First-principles data

Formula, Space group, Method, Remark, Net magnetic moment [μB/formula unit]
Rh6AgNi, "P-6m2, no. 187", LDA, another spin order may be lower, 3.13
Ac3AgGeO7, P63, r2SCAN, -, 0.00
CuAlI4, "I-4, no. 82", r2SCAN+rVV10, -, 0.00
HfAuSn, "F-43m, no. 216", r2SCAN, -, 0.00
elpasolite Cs2KCuF6, -, r2SCAN, -, 0.00
AgBi2O2I3, I4/mmm, r2SCAN+rVV10, -, 0.00
CrMnSe2, Imm2, LDA, another spin order may be lower, 7.47
La2Ce2H9, "I4/mmm, no. 139", r2SCAN, -, 2.42
calcium nitride, "Pbca, no. 61", r2SCAN, -, 0.00
CdAs2, P43212, r2SCAN+rVV10, -, 0.00
Zr3TiFe4H4, "Fmm2, no. 42", PBEsol+SOC, another spin order may be lower, 3.87
InMnCl3, "R3m, no. 160", PBE, not the ground state, 5.0
LiTaS2, "R3m, no. 160", r2SCAN, -, 0.00
Mn2CoAl, "F-43m, no. 216", PBEsol, doubtful, 2.00
CaZrFe2Si2C, "Cm, no. 8", r2SCAN, -, 0.00
BaLuCuSe3, "Cmcm, no. 63", HSE06, -, 0.00
SrNdCrO4, "I4mm, no. 107", PBEsol, other calculations of this phase find no net moment, 6.00
Ag2TeCl6, "R-3, no. 148", r2SCAN+rVV10, -, 0.00
FePd3Ni4, "I4/mmm, no. 139", PBEsol+SOC, another spin order may be lower, 6.41
Ra2CaF6, "P-3, no. 147", r2SCAN, -, 0.00
BaMn2Co4As4, "I4/mmm, no. 139", r2SCAN, -, 0.00
MgOsO4, "Cmmm, no. 65", r2SCAN, -, 0.00
Fe14AlSi, P4/mmm, r2SCAN, -, 36.69
Ca3ZnCrO6, "R-3c, no. 167", r2SCAN, -, 0.00